DFT results

K3YSc2S6 (C2/m) by r2SCAN -> volume of the unit cell (24 atoms) 575.0 Å³
Rh6BeP4 (P-43m) by r2SCAN -> unit cell volume 159.7 Å³, number of formula units Z 1
CuHg2BS4 (I-4) by PBEsol -> cell volume V (16 atoms) 299.7 Å³
Ni5Rh4Cu (C2/m) by r2SCAN -> conventional cell volume (Z = 2) 243.4 Å³
Sr2Au (Pnnm) by HSE06 -> cell volume 255.6 Å³, number of formula units Z 2
Mg4ZrAg (P4/mmm) by r2SCAN -> volume of the conventional unit cell 124.5 Å³, number of formula units Z 1
LaIrAl3 (I4mm) by r2SCAN -> conventional cell volume 202.4 Å³, number of formula units Z 2, volume per atom 20.24 Å³
BaYOsO6 (P312) by r2SCAN -> unit-cell volume (Z = 1) 149.1 Å³
InNaO (P4/mmm) by PBE -> cell volume V (Z = 1) 53.24 Å³
Cd2Si2Sb3As (C2) by HSE06 -> unit cell volume 456.4 Å³, number of formula units Z 2
Pb2Mg2S3Se (Pmm2) by HSE06 -> volume of the unit cell 237.2 Å³, number of formula units Z 1, volume per atom 29.65 Å³
Pb2Ta2O7 (Cmc21) by r2SCAN -> unit-cell volume (44 atoms) 622.6 Å³, volume per atom 14.15 Å³